Computed values

Q: What does r2SCAN meta-GGA give for Sr$_3$Ag$_4$Sn$_4$ (Immm, orthorhombic)?
A: The E$_{hull}$ is 32 meV/atom, the cohesive energy E$_c$ is 3.17 eV atom⁻¹, the total DOS at the Fermi energy is 0.54 per eV per atom, the band value of the electronic specific heat coefficient is 14.0 mJ/(mol K²), the crystallographic density D$_x$ is 6.70 g/cm^3 and the spin-orbit-corrected formation energy per atom is -0.458 eV atom⁻¹.

Task: estimate the harmonic phonons in HSE06+D3 (as a correction to r2SCAN+rVV10's) result for PbZrO$_3$ (P2$_1$/c, monoclinic) (element: Zr) (remark: relaxed again to an a axis 7% shorter than its try's).
Answer: high-to-low edge ratio of the lowest-lying vibrational band gap with the HSE06 hybrid functional (1 for a gapless spectrum) 1, HSE06 zero-point energy 60.8 meV/atom, phonon entropy at 298 K calculated with the HSE06 hybrid functional 114.5 J/(mol K), harmonic vibrational specific heat C$_v$ at T = 298 K calculated with HSE06 98.5 J/(mol K), zirconium phonon band centre (HSE06 hybrid functional) 233 cm-1 and Zr mean force constant ⟨F⟩ from HSE06 358 N/m

Q: What does r2SCAN meta-GGA give for Ag2MnInS4 (I-4)?
A: The E$_{hull}$ is 45 meV/atom, the cohesive energy E$_c$ is 3.45 eV atom⁻¹, the total DOS at the Fermi energy is 0.44 per eV per atom, the band value of the electronic specific heat coefficient is 8.32 mJ/(mol K²) and the crystallographic density D$_x$ is 4.62 g/cm^3.

Q: What does r2SCAN meta-GGA give for Sc5Sb (P-62m)?
A: The E$_{hull}$ is 119 meV/atom, the cohesive energy E$_c$ is 4.11 eV atom⁻¹, the total DOS at the Fermi energy is 0.77 per eV per atom, the band value of the electronic specific heat coefficient is 10.92 mJ/(mol K²), the crystallographic density D$_x$ is 4.11 g/cm^3 and the spin-orbit-corrected formation energy per atom is -0.330 eV atom⁻¹.

Task: estimate the PBEsol+DMFT result for Ti3IrRhIn3 (P-6).
Answer: Sommerfeld coefficient γ 9.712 mJ/(mol K²)

Q: What does r2SCAN meta-GGA give for LaRh$_2$P$_2$ (I4/mmm, tetragonal)?
A: The E$_{hull}$ is 2 meV/atom, the cohesive energy E$_c$ is 5.55 eV atom⁻¹, the total DOS at the Fermi energy is 0.43 per eV per atom, the band value of the electronic specific heat coefficient is 5.10 mJ/(mol K²) and the crystallographic density D$_x$ is 7.95 g/cm^3.

Task: estimate the r2SCAN, harmonic result for PbAl$_2$O$_4$ (Ama2, orthorhombic).
Answer: upper edge divided by lower edge of the lowest-frequency gap in the r2SCAN phonon spectrum (set to 1 without a gap) 1.06, r2SCAN-calculated energy of zero-point motion 76.7 meV/atom and r²SCAN-calculated S$_{vib}$ at 298 K 140.0 J/(mol K)

Q: What does PBEsol+DMFT give for TaNbGe (P$\bar{6}$2m, hexagonal)?
A: The Sommerfeld coefficient γ is 8.358 mJ/(mol K²).